Calculated properties

Sr2SnGe2 (Cmmm) was studied in r2SCAN, where its ε2 at 0.5 eV excluding the intraband (Drude) term equals 24, its ε2 at 0.75 eV excluding the intraband (Drude) term equals 26, its ε2 at 1 eV excluding the intraband (Drude) term equals 24, its ε2 at 1.25 eV excluding the intraband (Drude) term equals 20, its ε2 at 1.5 eV excluding the intraband (Drude) term equals 14 and its ε2 at 2 eV excluding the intraband (Drude) term equals 12.